DFT results

[HSE06] Ba2OBr2 [Ibam]: unit cell volume = 640.6 Å³, number of atoms in the cell = 20, volume per atom = 32.03 Å³